We ran r²SCAN+D3(BJ) on the hafnium vanadium iodide HfVI<sub>6</sub> [C2/m, #12] and found that its unit cell volume (Z = 2) is 604.6 Å³.

When Tl<sub>2</sub>Sb<sub>3</sub>Te<sub>6</sub> [R-3m, #166] is calculated with r²SCAN+rVV10, the volume of the conventional unit cell (hexagonal axes) is 1079 Å³ and the number of atoms in the cell is 33.

We ran PET-MAD-S 1.6 (machine-learned potential) on the aluminum gallium phosphide AlGaP<sub>2</sub> [P3m1, #156] and found that its unit cell volume (4 atoms) is 81.72 Å³ and its volume per atom is 20.43 Å³.

When the zinc cadmium oxide ZnCdO<sub>2</sub> [P4/mmm, #123] is calculated with PBE, the cell volume (4 atoms) is 48.59 Å³.

When Cu2SiS3 [Imm2] is calculated with LDA, the cell volume V (Z = 2) is 200.2 Å³.

When the potassium mercury selenide K<sub>2</sub>HgSe<sub>2</sub> [C2/m, #12] is calculated with PET-OMat-S (machine-learned potential), the unit cell volume (10 atoms) is 396.3 Å³.

When the magnesium zinc oxide Mg<sub>2</sub>ZnO<sub>3</sub> [P-3m1, #164] is calculated with HSE06, the conventional cell volume (Z = 1) is 56.64 Å³ and the volume per atom is 9.440 Å³.

We ran SevenNet-l3i5 (machine-learned potential) on the strontium silver bismuth fluoride SrAg<sub>2</sub>BiF<sub>8</sub> [P-1, #2] and found that its unit cell volume (Z = 1) is 189.9 Å³.

We ran r²SCAN on the manganese molybdenum nitride MnMoN<sub>2</sub> [Pbcm, #57] and found that its cell volume (16 atoms) is 160.6 Å³ and its volume per atom is 10.04 Å³.

We ran LDA on PbSnSi<sub>4</sub>C<sub>2</sub>Ge<sub>4</sub> [Cm, #8] and found that its cell volume V is 456.1 Å³ and its number of formula units Z is 2.

We ran r²SCAN+rVV10 on the cesium zinc beryllium selenide Cs<sub>2</sub>Zn<sub>2</sub>BeSe<sub>4</sub> [Ibam, #72] and found that its unit cell volume (36 atoms) is 958.3 Å³.

We ran r²SCAN on rock-salt hafnium mononitride [Fm-3m, #225] and found that its volume of the unit cell is 92.69 Å³, its number of atoms in the cell is 8 and its volume per atom is 11.59 Å³.